{"formula": "YZn2AlSe5", "sg": "R3m, No. 160", "xc": "HSE06, on optB86b-vdW's cells", "change in the HSE06 band gap for 1% of stretch in the plane [meV]": 156}